Simulation summary

scheelite-type KTcO4 (space group I41/a), +1.6% biaxial strain in the (001) plane, other dimensions held
functional: LDA
computed E_gap: 3.43 eV

(130)-oriented niobium disulfide surface (space group No. 87)
functional: PBEsol
E_surf: 0.38 J/m^2

ScHfN2 (space group No. 123)
functional: r2SCAN
Bader partial charge averaged over Sc sites: 1.79 e
Bader partial charge averaged over Hf sites: 2.14 e
Bader partial charge averaged over N sites: -1.96 e

Ti3FeCo4B2 (space group No. 127)
functional: r2SCAN
E_form: -0.47 eV per atom

Ba2SrGe2O7 (space group No. 139)
functional: r2SCAN
theoretical density: 6.50 g/cm^3
signed distance to the hull of all other phases (positive above): 141 meV atom⁻¹
cohesion energy: 5.30 eV per atom

Ga2Sn3 (space group No. 167)
functional: r2SCAN
zz component of the Ga electric-field-gradient tensor in its principal axis system: 1.92 ×10²¹ V/m²
asymmetry parameter of the electric field gradient at Ga: 0.00
magnitude of the Ga quadrupole coupling constant: 7.93 MHz
maximum gallium nuclear quadrupole resonance (NQR) frequency: 3.96 MHz
zz component of the Sn electric-field-gradient tensor in its principal axis system: 6.63 ×10²¹ V/m²
asymmetry parameter of the electric field gradient at Sn: 0.52

MgMnZrS4 (space group No. 74)
functional: r2SCAN+U
remark: without LO-TO splitting
top zone-centre optical mode: 371 cm⁻¹

Cs2LiCrS4 (space group No. 70)
functional: r2SCAN+rVV10
zz component of the S electric-field-gradient tensor in its principal axis system: 3.69 ×10²¹ V/m²
asymmetry parameter of the electric field gradient at S: 0.81
magnitude of the S quadrupole coupling constant: 6.20 MHz
maximum sulfur nuclear quadrupole resonance (NQR) frequency: 3.42 MHz

LaAsO3 (space group No. 160)
functional: r2SCAN
arsenic 4p occupation number per atom: 1.7
DOS-weighted average of E − E_VBM over occupied As 4p states: -3.01 eV
oxygen 2p occupation number per atom: 4.8
DOS-weighted average of E − E_VBM over occupied O 2p states: -2.04 eV

ScPtGa5 (space group No. 123)
functional: r2SCAN
absorption cross section per unit volume of a small sphere in water from 400 to 700 nm: 13 μm²/μm³
absorption cross section per unit volume of a small sphere in water from 700 to 1350 nm: 5.2 μm²/μm³

CaYRhPt (space group No. 216)
functional: r2SCAN
ωp: 3.67 eV
root-mean-square Fermi velocity: 5.03 ×10⁵ m/s
ρ0 × λ: 20.4 ×10⁻¹⁶ Ω m²

BaSr2O3 (space group No. 164), Ba vacancy
functional: r2SCAN with HSE06 band edges
remark: further charges may be stable
(1−/2−) defect level above the top of the valence band: 1.05 eV
(1−/2−) defect level below the bottom of the conduction band: 3.11 eV

Cs3EuSb2O6 (space group No. 164)
functional: r2SCAN
absolute local spin moment on Eu including SOC: 6.00 Bohr magnetons
total spin mag. moment incl. SO coupling: 5.98 μB per formula unit

(100)-oriented ordered Mg0.5Zn0.5Se surface (space group No. 26), outermost layer ZnSe, subsurface MgSe, from the bulk band edges
functional: HSE06
surface electron affinity (EA): 3.82 eV

CdFe2I8 (space group No. 12)
functional: HSE06
computed E_gap: 2.05 eV

C15H24Cl2FeN24O8 (space group No. 146)
functional: r2SCAN+rVV10
electron DOS mass mde: 6.7 m_0
CB effective density of states at 300 K: 4.4e+20 cm⁻³
E_CB2 − E_CB1: 0.14 eV
valence band DOS mass: 23 m_0
effective density of states at the valence band edge at 300 K: 2.7e+21 cm⁻³
valence-band separation Ev1 − Ev2: 0.06 eV

YAu2Al (space group No. 194)
functional: r2SCAN
shear modulus G: 48.0 GPa
Young's modulus of elasticity: 126 GPa
Poisson ratio: 0.31
theoretical density: 10.6 g/cm^3
bulk modulus B: 112 GPa
universal anisotropy: 0.04

tungsten digermanide (space group No. 139), +0.5% uniaxial deformation along [110]
functional: PET-MAD-S 1.6 (machine-learned potential)
lowest q = 0 optical phonon frequency ν_opt (minus sign if imaginary): 162.8 cm⁻¹

LiSr2SiO4F (space group No. 11), electron transport
functional: r2SCAN + SOC
S at carrier concentration 1e+18 cm⁻³ and T = 600 K: -491 uV/K
S at carrier concentration 1e+19 cm⁻³ and T = 600 K: -296 uV/K
S at carrier concentration 1e+20 cm⁻³ and T = 600 K: -122 uV/K

Ag2ScTi2S6 (space group No. 162)
functional: r2SCAN + SOC
μ_orb of Ti (spins ∥ c): -0.007 Bohr magnetons
μ_orb of Ti (spins ∥ [1 −1 0]): -0.010 Bohr magnetons

a-Mg2Ta2O7/4H-SiC
functional: r2SCAN with hybrid band edges
remark: a learned potential made the glass
valence band offset (hole barrier): 2.54 eV

B4P3N (space group No. 44)
functional: HSE06
remark: doubtful: it includes the strain energy of another functional's geometry
formation energy referenced to the Fmm2 phases of BN and BP: 186.9 meV atom⁻¹

I4/mmm TaNi2(001) on Cm B4C(010)
functional: r2SCAN+rVV10
remark: this method failed a lab check: work of separation
interface separation energy: 4.42 J/m^2

gallium(III) telluride (space group No. 109)
functional: HSE06
computed Eg^dir: 1.85 eV
computed band gap in the presence of spin-orbit coupling: 1.40 eV
computed smallest same-k valence-to-conduction gap with SOC: 1.58 eV
lab value: Ga2Te3 (sphalerite, F-43m): band gap = 1.35 eV (298 K)